Calculations on BaRh3Ge2 (P6/mmm) with r²SCAN yield a nearest neighbours (Rh–Ge) of 2.50 Å and a nearest neighbours (Ba–Ge) of 3.39 Å.